| compound | symmetry | system | method | result |
|---|---|---|---|---|
| V₃Si₀.₇₅Ir₀.₂₅ | Pm3̄n | random substitutional alloy | r2SCAN | E_mix 0.2 meV per atom; regular-solution interaction parameter 0.004 eV per shared site; net spin magnetic moment per atom 0.00 Bohr magnetons per atom; calculated density 7.12 g/cm³; (V − V_Vegard)/V_Vegard -0.1 % |
| Sc0.733Hf0.267Ru | Pm-3m | random alloy | r2SCAN | E_mix -29.0 meV per atom; regular-solution interaction parameter -0.296 eV per shared site; calculated density 9.19 g/cm³; (V − V_Vegard)/V_Vegard -0.1 % |